Computed values

Within HSE06 hybrid DFT, a (111)-oriented surface of C-type erbium pyrosilicate (O termination above ErO, from the bulk band edges) (remark: 4f levels left out) is found to have a surface ionization energy of 7.49 eV.